Calculated properties

Crystal & Symmetry & System & Theory & Remark & Result & observed \\
\hline
orthorhombic In$_2$Bi$_2$AgAu$_3$ & Pmmm, No. 47 & - & GGA-PBEsol & - & density of states within about 0.4 eV of the Fermi level 0.404 states/eV per atom & - \\
tetragonal Zn$_2$OS & I$\bar{4}$2d, No. 122 & - & r²SCAN & signs depend on the cell's orientation & electrons' part of the Pockels coefficient (r41) -0.44 pm/V; electrons' part of the Pockels coefficient (r63) -0.45 pm/V & - \\
fergusonite ytterbium niobate & - & at 600 K & r²SCAN & - & cubic forces at classical thermal displacements percent of harmonic 20; four phonon percent of heat carrying phonons scattering 12; tunnelling percent of conductivity 20 & - \\
cubic CuRu$_7$ & Fm$\bar{3}$m, No. 225 & - & GGA-PBEsol & doubtful & density of states within about 0.2 eV of the Fermi level 1.346 states/eV per atom & - \\
orthorhombic PtNiMo$_5$Ti & Pmm2, No. 25 & on the lattice of TiTa5NiPt & BEEF-vdW & - & density of states within about 0.2 eV of the Fermi level 1.283 states/eV per atom & - \\
tetragonal Mn$_2$VGe & P4/mmm, No. 123 & +2.4% biaxial strain in the (100) plane, other dimensions held & GGA-PBEsol & - & net magnetic moment 0.24 μB/atom & - \\
monoclinic Y$_4$Al$_2$O$_9$ (YAM) & P2$_1$/c, No. 14 & Zr$_\text{Y}$ defect, site 4e at 0.02 0.1 0.31 & DD-RSH-CAM & further charges may be stable & transition level above valence band (+1/0) 6.53 eV; transition level below conduction band (+1/0) 1.17 eV; transition level above valence band (0/-1) 6.83 eV; transition level below conduction band (0/-1) 0.88 eV & - \\
Ca2Au4SnGe3 & P-4m2 & - & r²SCAN & - & colour CIELAB (L*) 72; colour CIELAB (a*) 3; colour CIELAB (b*) -5; colour CIELAB (C*) 6 & - \\
ScFe4Sn & F-43m & - & r²SCAN & - & interband ε2 (3 eV) 16; interband ε2 (5 eV) 7.7 & - \\
orthorhombic VFrOF$_3$ & Pbam, No. 55 & - & r2SCAN+U & - & formation energy -2.98 eV/atom & - \\
F-43m AlSb(110) on F-43m InAs(110) & - & - & r2SCAN+rVV10 with HSE06 band edges & - & valence offset (film less substrate) 0.19 eV; conduction offset (film less substrate) 1.45 eV & the interface of AlSb with InAs: conduction band offset 1.35 eV (AlSb's edge is the higher, InAs Gamma minimum to AlSb X minima); the interface of InAs with AlSb: valence band offset 0.11 eV (AlSb's edge is the higher, 300 K) \\
monoclinic C$_{10}$Cl$_8$ (octachloronaphthalene) & P2$_1$/c, No. 14 & H$_\text{i}$ defect, in equilibrium with the phases into which the crystal would decompose & r2SCAN+rVV10 with HSE06 band edges & - & formation energy with Fermi level at valence band top (charge +1) 0.76 eV; formation energy with Fermi level at valence band top (charge 0) 1.01 eV; formation energy with Fermi level at valence band top (charge -1) 2.54 eV & - \\
orthorhombic PtCa$_2$O$_4$ & Cmmm, No. 65 & - & HSE06 & - & computed band gap 3.14 eV & - \\
orthorhombic MnLiP$_3$O$_9$ & P2$_1$2$_1$2$_1$, No. 19 & - & r2SCAN+U & - & field gradient Vzz (Li) 0.107 ×10²¹ V/m²; field gradient's asymmetry (Li) 0.65; quadrupole coupling size (Li) 0.104 MHz; highest NQR line (Li) 0.055 MHz; field gradient Vzz (Mn) -0.79 ×10²¹ V/m²; field gradient's asymmetry (Mn) 0.07 & - \\
cubic Au$_3$Cs$_4$ & I$\bar{4}$3d, No. 220 & - & r²SCAN & - & colour CIELAB (L*) 32; colour CIELAB (a*) -2; colour CIELAB (b*) -19; colour CIELAB (C*) 19 & - \\
KSbS2 & P-3m1 & - & BEEF-vdW & - & lowest optical phonon at the zone centre (negative if imaginary) -26.56 cm⁻¹ & - \\